According to DFT-r2SCAN, tetragonal AlB2N3 in P-4m2, no. 115 (P = 3 GPa) has a theoretical E_gap of 2.86 eV. According to DFT-r2SCAN, orthorhombic Mg3O7Ti2 in Cmc2_1, no. 36 has an upper bound on the polarization switching barrier of 73.2 meV/atom, an upper bound on the polar well depth of 53.6 meV/atom, an upper bound on the theoretical polarization switching field of 48.1 MV/cm and an energy of the nonpolar reference structure relative to the polar phase of 73.2 meV/atom. According to r2SCAN+rVV10, SnSb2Te4 in P63mc (temperature: 300) has a lattice contribution to the thermal conductivity at 300 K, maximized over direction (Boltzmann equation, r2SCAN functional) of 1.40 W/(m·K), an average lattice thermal conductivity κL at 300 K without isotope scattering (Boltzmann transport equation, r2SCAN) of 1.08 W/(m·K), a τ_4ph⁻¹/τ_tot⁻¹ for heat-carrying modes (r2SCAN-BTE, T = 300 K) of 10.1 % and a MFP below which phonons contribute 50% of κ_lat at 300 K (r²SCAN, BTE) of 9.1 nm. At the r2SCAN+rVV10 with HSE06 band edges level, Co substituting for Zn in tetragonal HgTe2Zn in P-4m2, no. 115 shows a number of unpaired electrons (q = 0) of 3 and a number of unpaired electrons (q = -1) of 2. According to DFT-r2SCAN, tetragonal CW9 in I4/mmm, no. 139 has a magnetic moment per atom of 0.00 μB/atom. At the r2SCAN+U level, tetragonal FeInNpO6 in P4_2nm, no. 102 shows a Vzz(Fe) of -1.63 ×10²¹ V/m², an EFG asymmetry parameter η at the Fe site of 0.85, a Vzz(In) of 4.53 ×10²¹ V/m², an EFG asymmetry parameter η at the In site of 0.42, an unsigned quadrupole coupling constant (QCC) of In of 84.6 MHz and a highest pure quadrupole resonance frequency of indium of 13.9 MHz. According to DFT-HSE06, orthorhombic C2H4AlCl4Cu in Pna2_1, no. 33 has a theoretical direct band gap of 5.39 eV and a theoretical energy gap including spin-orbit interaction of 5.34 eV. At the DFT-r2SCAN level, α-N3Rb shows a modulus of rigidity (G) of 10.4 GPa, an E of 26.8 GPa, a Poisson's ratio of 0.29, a mass density of 2.84 g/cc, a bulk modulus (K) of 20.9 GPa and an elastic anisotropy (universal index) of 0.17. In experiments on it, the density is 2.79 g/cm³ and the bulk modulus is 24 GPa. At the DFT-PBEsol level, tetragonal IrRh5V2 in I4/mmm, no. 139 shows a DOS near EF (about ±0.4 eV) of 0.719 states/eV per atom, a VRH shear modulus G of 188.0 GPa, an E_Hill of 466.4 GPa, a largest normal-mode wavenumber at the simulation cell's Brillouin-zone center of 286.7 cm⁻¹, a mixing energy relative to VIr3 and VRh3 in the Pm-3m structure of -4.367 meV/atom and a Poisson's ratio (Voigt–Reuss–Hill average) of 0.240. At the DFT-r2SCAN level, orthorhombic CuPd5Y6 in Cmmm, no. 65 shows a ratio of absorption cross-section to particle volume for a small sphere suspended in water at wavelengths of 400 to 700 nm of 32 μm²/μm³ and a ratio of absorption cross-section to particle volume for a small sphere suspended in water at wavelengths of 700 to 1350 nm of 8.6 μm²/μm³. According to r2SCAN+rVV10, I-42d AgInTe2(110) on P-3m1 Ho2O2Se(01-11) has an interfacial work of separation of 0.40 J/m2, a smallest cross-interface atomic separation of 2.77 Å and an interface dipole (ID) of 0.82 eV. According to DFT-r2SCAN, orthorhombic Ca4Pd3Zn in Pmm2, no. 25 has an unscreened Drude ħω_p of 3.73 eV, a lowest of the three principal unscreened plasma energies of 3.13 eV, a lowest plasmon energy of 6.89 eV, a plasmonic quality factor −ε1/ε2 at 633 nm of 0.52, an αs (opaque sample) of 39 % and a light transmittance τv of a 10 nm layer of 39 %. According to r2SCAN+rVV10 with HSE06 band edges, cubic PbSe(110) with an orthorhombic FeP2(010) overlayer, coincidence cell 2 has a valence band offset ΔEv (positive if lower in the substrate) of -0.517 eV and a conduction band offset ΔEc (positive if lower in the substrate) of 0.787 eV. At the r2SCAN+rVV10 level, the ZrO2(−111) (baddeleyite type)–Pd(001) interface (remark: this method failed a lab check: a work of adhesion's change between two substrates) shows an interfacial work of separation of 1.34 J/m2, a W_adh (upper limit 2 × metal surface energy) of 1.34 J/m2 and a contact angle of 111 degrees. At the Stillinger-Weber (force field) level, orthorhombic Cd3STe2 in Imm2, no. 44 ((001) in-plane biaxial strain of -3%) shows an atomic volume of 29.7 A^3/atom. According to r2SCAN+rVV10 with HSE06 band edges, an interstitial Cu atom in orthorhombic Au2O7Se2 in Pba2, no. 32 (μi fixed by the host's decomposition phases) (remark: further charges may be stable) has a formation energy E_f of the defect with charge +2 for a Fermi level at the top of the valence band of -0.59 eV. According to DFT-r2SCAN, hexagonal IrNbP in P-62m, no. 189 has an unscreened Drude ħω_p of 2.17 eV, a lowest of the three principal unscreened plasma energies of 2.12 eV, a lowest plasmon energy of 23.04 eV, an αs (opaque sample) of 46 %, a light transmittance τv of a 10 nm layer of 22 % and a hyperbolic bandwidth of 0.00 eV. According to r2SCAN+rVV10, monoclinic InS3Sb in C2/m, no. 12 (remark: has imaginary modes) has a most imaginary phonon frequency of -62 cm⁻¹, a phonon cutoff frequency of 329 cm⁻¹ and a frequency of the uppermost LO branch as q → 0 of 324 cm⁻¹. At the DFT-r2SCAN level, orthorhombic Pd5Pt2V in Pbam, no. 55 shows a bare plasma frequency ωpl of 3.55 eV, an rms electron group velocity at EF of 2.71 ×10⁵ m/s, a product of electrical resistivity ρ and carrier mean free path λ of 12.4 ×10⁻¹⁶ Ω m², a minimum plasma frequency of 3.03 eV, a max. plasma freq. of 4.29 eV and a ρλ product along the best axis of 9.28 ×10⁻¹⁶ Ω m². At the DFT (LDA) level, cubic BiInMg in F-43m, no. 216 shows an E_form of -0.09 eV atom⁻¹. At the DFT-HSE06 level, tetragonal AlCuPt2 in I4/mmm, no. 139 shows an E_form of -0.87 eV atom⁻¹. At the DFT-HSE06 level, orthorhombic Cr2O6Si in Pnnm, no. 58 shows a theoretical direct band gap of 0.74 eV. According to DFT-r2SCAN, triclinic AmO6RaSbSr in P-1, no. 2 has a shortest Sb–O distance of 2.00 Å, a shortest Am–O distance of 2.30 Å, a shortest Sr–O distance of 2.63 Å and a shortest Ra–O distance of 2.83 Å. According to DFT-r2SCAN, tetragonal Mn2TaTi in P4/mmm, no. 123 has a ratio of absorption cross-section to particle volume for a small sphere suspended in water at wavelengths of 400 to 700 nm of 7.2 μm²/μm³ and a ratio of absorption cross-section to particle volume for a small sphere suspended in water at wavelengths of 700 to 1350 nm of 5.6 μm²/μm³.